First-principles data

According to r2SCAN, TiZn12 in I4/mmm has a shear modulus G of 58.3 GPa, a Young's modulus of elasticity of 147 GPa, a Poisson's ratio (μ) of 0.26, a density of 7.41 g/cc, a B of 101 GPa and an A^U of 0.21.
At the r²SCAN+rVV10 level, a-HfSrOx (Hf:Sr = 72:28) (remark: a learned potential made the glass) shows a density of 7.87 g/cc.
At the r²SCAN+U level, triclinic PuTiF₆ in P1̄, #2 shows a Pu spin moment magnitude (with SOC) of 4.25 Bohr magnetons, a Ti spin moment magnitude (with SOC) of 0.72 Bohr magnetons and a total m_s (with SOC) of 5.86 μB per formula unit.
According to r2SCAN, La2Ru3IrGe4 in P-4m2 has a bulk modulus K of 128 GPa.
At the r²SCAN+rVV10 level, AgAuCl6 in C2/m shows an Ag 4d orbital occupancy per atom of 9.8, a centre of gravity of the occupied Ag 4d states with respect to the top of the valence band of -2.68 eV, an Au 5d orbital occupancy per atom of 9.0, a centre of gravity of the occupied Au 5d states with respect to the top of the valence band of -4.38 eV, a Cl 3p orbital occupancy per atom of 5.3 and a centre of gravity of the occupied Cl 3p states with respect to the top of the valence band of -2.75 eV.
At the r2SCAN level, monoclinic Fe₃Ga₄ in C2/m, #12 shows a heat of formation of -0.1 eV per atom.
At the r2SCAN level, orthorhombic CoRhP in Pnma, #62 shows a plasma frequency of 2.88 eV, an rms Fermi velocity ⟨v_F²⟩^(1/2) of 2.56 ×10⁵ m/s, a product of resistivity and mean free path of 17.9 ×10⁻¹⁶ Ω m², a minimum plasma frequency of 2.69 eV, a largest intraband plasma frequency of 3.09 eV and a ρλ product along the best axis of 15.2 ×10⁻¹⁶ Ω m².
According to LDA, trigonal nickel disulfide in P3̄m1, #164 has a D(E) averaged from about 0.2 eV below to about 0.2 eV above E_F of 0.442 states/eV per atom and a mean magnitude of the group velocity on the Fermi surface of 4.171 10⁵ m/s.
According to r²SCAN + spin-orbit coupling, rhombohedral Mg₂ZnTeO₆ in R3, #146 has a spin-orbit-induced spin splitting in the valence band of 5 meV and a spin-splitting energy ΔE (CB) of 0.00 meV.
At the HSEsol level, HfTeSe in C2/m (at 6 GPa) shows a calculated energy gap of 0.0 eV.
At the r²SCANh level, rhombohedral Mg₃W₂H₁₈ in R3̄c, #167 shows a reaction energy for H₂ evolution of 0.16 eV per molecule and a first-step weight loss due to H₂ release of 2.64 %.
According to r2SCAN, Ti4FeRu3 in Pmmm has a nearest-neighbour bond length d(Ti–Fe) of 2.59 Å and a nearest-neighbour bond length d(Ti–Ru) of 2.62 Å.